Within DFT (r2SCAN), AsNiTi (space group Pnma) is found to have a magnetic moment of 0.00 μB/formula unit.
Within DFT (r2SCAN), O$_{4}$Sc$_{2}$Zn (space group Fd-3m) is found to have a total spin moment per formula unit of 0.00 μB.